{"formula": "In3Au3Ni3Cu", "sg": "P3m1", "xc": "LDA", "electronic density of states near the Fermi level (within about 0.2 eV) [states/eV per atom]": 0.462}
{"formula": "MoNbB2", "sg": "Pmc21", "xc": "r²SCAN", "C11 [GPa]": 560, "C12 [GPa]": 161, "C13 [GPa]": 191, "C22 [GPa]": 511, "C23 [GPa]": 196, "C33 [GPa]": 507}
{"formula": "Cs2HgU2Te6", "sg": "C2/m", "xc": "r2SCAN+rVV10", "nearest-neighbour Hg–Te distance [angstrom]": 2.76, "nearest-neighbour U–Te distance [angstrom]": 3.01, "nearest-neighbour Cs–Te distance [angstrom]": 3.77}
{"formula": "Hg3SeS2", "sg": "Imm2", "case": "temperature: 300, grain: 20", "xc": "HSE", "lattice thermal conductivity along the c axis at room temperature (BTE, HSE06) [W m-1 K-1]": 1.04}